Computed values

We ran r²SCAN on rhombohedral BaAl2Sb2O7 in R32 and found that its net magnetic moment per f.u. is 0.00 μB.

We ran r²SCAN on Y2CdGe2 in P4/mbm and found that its total magnetic moment is 0.00 μB/formula unit.

When triclinic AgNiCl4 in P-1 is calculated with r2SCAN+rVV10, the total spin moment is 0.00 μB/formula unit.

When monoclinic NiAu4S3 in C2/c is calculated with r²SCAN, the net moment per formula unit is 0.00 μB.

When rhombohedral La4Ir2Se in R-3m is calculated with optB86b-vdW, the magnetic moment is 0.00 μB per formula unit.

We ran MS-B86bl on tetragonal YbMn2Pb2 in I4/mmm (remark: not the ground state; doubtful: it relaxed to a cell whose proportions differ from the given one's by over 8%; 4f moments left out) and found that its net magnetic moment is 8.15 μB/formula unit.

When tetragonal ZrCrIr6 in P4/mmm is calculated with MS0 (remark: another spin order may be lower), the total magnetic moment per formula unit is 1.29 μB.

When triclinic KAgReBrCl5 in P1 is calculated with r²SCAN (remark: another spin order may be lower), the net moment is 3.00 μB/formula unit.

We ran r²SCAN on rhombohedral FeCo4 in R-3m and found that its total magnetic moment is 10.53 μB/formula unit.

When monoclinic TiTaMo in C2/m is calculated with r²SCAN, the magnetic moment is 0.00 μB per formula unit.

We ran r2SCAN+rVV10 on monoclinic Th(TeO3)2 in P2_1/c and found that its total magnetic moment is 0.00 μB/formula unit.

When CaTi2N3 in Immm is calculated with r²SCAN, the total magnetic moment is 0.00 μB/formula unit.

When keatite (SiO2) in P43212 is calculated with r²SCAN, the total spin moment is 0.00 μB per formula unit.

We ran r2SCAN+rVV10 on monoclinic CuBi2CrO6 in C2/m (remark: another spin order may be lower) and found that its total spin moment is 3.0 μB per formula unit.

We ran PBE+U on orthorhombic Li2FeGaF7 in Imma and found that its net moment per formula unit is 0.00 μB.

When triclinic RbAmI6 in P-1 is calculated with r2SCAN+rVV10, the magnetic moment is 6.0 μB per formula unit.

When triclinic Ta2O5 in P-1 is calculated with r²SCAN, the magnetic moment is 0.00 μB/formula unit.

We ran r²SCAN on garnet Li3Lu3Te2O12 and found that its net magnetic moment per f.u. is 0.00 μB.

We ran r²SCAN on AgZnCoF6 in P-31c (remark: another spin order may be lower) and found that its total magnetic moment is 4.00 μB per formula unit.

When triclinic Mg3Cd2Be5Te10 in P1 is calculated with r2SCAN+rVV10, the net moment is 0.00 μB/formula unit.

When NaMnVO4 in Pnma is calculated with r2SCAN+rVV10, the total spin moment per formula unit is 0.00 μB.

We ran r2SCAN+rVV10 on monoclinic Tl2AgU2Te6 in C2/m and found that its total spin moment per formula unit is 0.00 μB.

We ran GGA-PBEsol on monoclinic Mn3Fe9NiPt2 in Cm (remark: doubtful; another spin order may be lower) and found that its magnetic moment is 15.50 μB per formula unit.

We ran r2SCAN+rVV10 on trigonal MgInAsTe in P-3m1 and found that its total spin moment per formula unit is 0.00 μB.

We ran r²SCAN on tetragonal BaCoS2 (remark: other calculations of this phase find no net moment) and found that its total spin moment per formula unit is 2.20 μB.

When rhombohedral MgBeC in R3m is calculated with vdW-DF3-opt2, the magnetic moment per formula unit is 0.00 μB.

We ran r²SCAN on tetragonal Zn15Ge16BiP32 in I-4 and found that its net magnetic moment is 0.00 μB per formula unit.

We ran r²SCAN on monoclinic Sr2Mg2NiF10 in C2/m (remark: another spin order may be lower) and found that its magnetic moment is 2.01 μB per formula unit.

We ran r²SCAN on tetragonal AgAlTe2 in P-4m2 and found that its total spin moment is 0.00 μB per formula unit.

When orthorhombic BaEr6Ir2Po2 in Imm2 is calculated with r²SCAN (remark: 4f moments left out), the magnetic moment per formula unit is 1.23 μB.

We ran r2SCAN+rVV10 on rhombohedral LiGa2SnSb in R3m and found that its total magnetic moment per formula unit is 0.00 μB.

We ran GGA-PBEsol on tetragonal ErPdAsP in P4/nmm (remark: another spin order may be lower) and found that its magnetic moment is 2.39 μB per formula unit.